formula  space group  case  theory  net magnetization [Bohr magnetons per atom]  expt.
BaMnAgAs₂  I4̄m2, no. 119  -  r²SCAN  0.80  -
LiCaVO4  I-4  -  r²SCAN  0.00  -
RuFe₂ZnC  P4/mmm, no. 123  uniaxial strain ε = +2.4% along [001]  r²SCAN  0.91  -
Li4Mg4Pt2Au2In3Al  Cmm2  -  r²SCAN  0.00  -
HfTi₄S₈  R3̄m, no. 166  -  r²SCAN  0.07  -
Bi₂CoSnO₆  P2₁/c, no. 14  -  r2SCAN+U  0.00  -
V₁₄MoAl  Cmmm, no. 65  -  r²SCAN  0.00  -
MnFe₃Ni₂Ge₂  Fmmm, no. 69  -  r²SCAN  1.39  -
VTi₂Si₂C₅  P3m1, no. 156  constrained to the NbTi₂Si₂C₅ lattice  SOGGA11  0.03  -
cubic perovskite TlNiF3  Pm-3m  -1% biaxial strain in the (110) plane  PBEsol  0.00  unstrained TlNiF3 (6H, P63/mmc): saturation moment per atom = 0.084 μB (77 K)
ThMn₂GaSi  I4mm, no. 107  -  r²SCAN  0.00  -
P₄O₄Te₂  I4̄, no. 82  -  r2SCAN+rVV10  0.00  -
CoIr3  P4/mmm  -  r²SCAN  0.51  -
Zr3V2Ga3  P63/mcm  -  r²SCAN  0.00  -
tetragonal TiRh  -  -  revTPSS  0.00  -
CoCrO₃  R3̄, no. 148  -  r2SCAN+U  0.00  -